Computed values

Fm-3m LiBr(100) on C2/c K2PaF7(11-1) by r²SCAN+rVV10 with HSE06 band edges -> valence offset (film less substrate) 2.99 eV, conduction offset (film less substrate) 3.20 eV
cubic ZnGa2O4(100) on cubic MgS(100) by r²SCAN+rVV10 with HSE06 band edges -> valence offset (film less substrate) -2.00 eV, conduction offset (film less substrate) -1.41 eV
hexagonal BaAgP(0001) on orthorhombic GeSe(100) by r²SCAN+rVV10 with HSE06 band edges -> valence offset (film less substrate) 1.18 eV, conduction offset (film less substrate) 0.59 eV
rhombohedral GeTe(11-20) on rhombohedral Sb2Te2Se(0001) by r²SCAN+rVV10 with HSE06 band edges -> valence offset (film less substrate) 0.0424 eV, conduction offset (film less substrate) 0.541 eV
P4mm BaTiO3(110) on Cmm2 V2MoO8(010) by r²SCAN+rVV10 with HSE06 band edges -> valence offset (film less substrate) -0.43 eV, conduction offset (film less substrate) 0.91 eV
orthorhombic MgGeN2(010) on monoclinic Mg3P2O8(011) by r²SCAN+rVV10 with HSE06 band edges -> valence offset (film less substrate) 2.00 eV, conduction offset (film less substrate) -1.08 eV
Fd-3m Y2Ti2O7(110) on P4mm BaTiO3(110) by r²SCAN+rVV10 with HSE06 band edges -> valence offset (film less substrate) -0.121 eV, conduction offset (film less substrate) 1.10 eV
InSe(0001) [P63/mmc] on orthorhombic CsO(011) by r²SCAN+rVV10 with HSE06 band edges -> valence offset (film less substrate) -0.78 eV, conduction offset (film less substrate) -2.89 eV
tetragonal AlGaAs2(100) [zincblende (110)] on tetragonal ZnSnAs2(110) by r²SCAN+rVV10 with dielectric-dependent hybrid r²SCAN band edges (remark: not checked against measurements) -> valence offset (film less substrate) -0.48 eV, conduction offset (film less substrate) 0.75 eV
orthorhombic NaAlF4(010) on sillenite Bi12GeO20(110) by r²SCAN+rVV10 with HSE06 band edges -> valence offset (film less substrate) -3.58 eV, conduction offset (film less substrate) 2.34 eV
orthorhombic ZnSiN2(010) on orthorhombic Ca2Ge(001) by r²SCAN+rVV10 with HSE06 band edges -> valence offset (film less substrate) -2.68 eV, conduction offset (film less substrate) 1.50 eV
rhombohedral ZnTiO3(0001) on corundum-type Mg4Nb2O9(0001) by r²SCAN+rVV10 with HSE06 band edges -> valence offset (film less substrate) -0.04 eV, conduction offset (film less substrate) -0.52 eV
C2/m In2Si2O7(110) on Pnnm FeAs2(010) by r²SCAN+rVV10 with HSE06 band edges -> valence offset (film less substrate) -3.08 eV, conduction offset (film less substrate) 0.374 eV
orthorhombic LaScO3(001) on orthorhombic CsS(011) by r²SCAN+rVV10 with HSE06 band edges -> valence offset (film less substrate) -1.93 eV, conduction offset (film less substrate) 1.21 eV
2H-AgAlO2(10-10) on cubic SrTiO3(110) by r²SCAN+rVV10 with HSE06 band edges -> valence offset (film less substrate) 1.42 eV, conduction offset (film less substrate) 0.965 eV
trigonal La2O3(0001) on tetragonal Sr4As2O(001) by r²SCAN+rVV10 with HSE06 band edges -> valence offset (film less substrate) -2.75 eV, conduction offset (film less substrate) 0.778 eV
Amm2 BaTiO3(010) on Pnma LaRhO3(001) by r²SCAN+rVV10 with HSE06 band edges -> valence offset (film less substrate) -1.62 eV, conduction offset (film less substrate) -0.25 eV
Ia-3 La2O3(110) on Fm-3m GeTe(110) by r²SCAN+rVV10 with HSE06 band edges -> valence offset (film less substrate) -3.32 eV, conduction offset (film less substrate) 1.31 eV
Pnma YCuS2(100) on Cmcm CaPtO3(011) by r²SCAN+rVV10 with HSE06 band edges -> valence offset (film less substrate) 1.18 eV, conduction offset (film less substrate) 0.72 eV
monoclinic AlGa3N4(010) [wurtzite (11-20)] on hexagonal MoSe2(0001) by r²SCAN+rVV10 with HSE06 band edges -> valence offset (film less substrate) -0.96 eV, conduction offset (film less substrate) 1.38 eV
cubic LiCl(100) on tetragonal CuAlS2(101), fit 2 by r²SCAN+rVV10 with HSE06 band edges -> valence offset (film less substrate) -2.45 eV, conduction offset (film less substrate) 2.31 eV
wurtz-stannite Cu2CdSiS4(010) on fergusonite GdNbO4(110) by r²SCAN+rVV10 with HSE06 band edges (remark: 4f levels left out) -> valence offset (film less substrate) 1.83 eV, conduction offset (film less substrate) -1.00 eV
CaFe2O4-type SrY2O4(001) on cubic BeSe(100) by r²SCAN+rVV10 with HSE06 band edges -> valence offset (film less substrate) 1.51 eV, conduction offset (film less substrate) 3.48 eV
cubic LuNiSb(110) on cubic GaP(110) by r²SCAN+rVV10 with HSE06 band edges -> valence offset (film less substrate) 1.00 eV, conduction offset (film less substrate) -0.87 eV
rhombohedral KLaO2(0001) on rhombohedral RbYS2(10-14) by r²SCAN+rVV10 with HSE06 band edges -> valence offset (film less substrate) 1.33 eV, conduction offset (film less substrate) 3.24 eV
orthorhombic V2MoO8(010) on hexagonal MoS2(0001) by r²SCAN+rVV10 with HSE06 band edges -> valence offset (film less substrate) -1.93 eV, conduction offset (film less substrate) -1.43 eV
cubic CsBr(100) on monoclinic Ga2O3(100) by r²SCAN+rVV10 with HSE06 band edges -> valence offset (film less substrate) 3.44 eV, conduction offset (film less substrate) 4.84 eV
I-42d MgGeP2(110) on F-43m SiGe(110) by r²SCAN+rVV10 with HSE06 band edges (remark: not checked against measurements) -> valence offset (film less substrate) -1.18 eV, conduction offset (film less substrate) -0.10 eV
Cmc21 BaZnF4(010) on P3m1 CuScS2(11-20) by r²SCAN+rVV10 with HSE06 band edges -> valence offset (film less substrate) -5.08 eV, conduction offset (film less substrate) 0.23 eV
R3m MoS2(0001) on Fm-3m BaF2(111) by r²SCAN+rVV10 with HSE06 band edges -> valence offset (film less substrate) 3.11 eV, conduction offset (film less substrate) -4.31 eV
hexagonal K3Sb(0001) on orthorhombic GdAlO3(110) by r²SCAN+rVV10 with HSE06 band edges (remark: 4f levels left out) -> valence offset (film less substrate) 4.14 eV, conduction offset (film less substrate) -1.82 eV
tetragonal HgCdTe2(100) [zincblende (110)] on rhombohedral AlF3(01-12) by r²SCAN+rVV10 with HSE06 band edges -> valence offset (film less substrate) 7.15 eV, conduction offset (film less substrate) -3.17 eV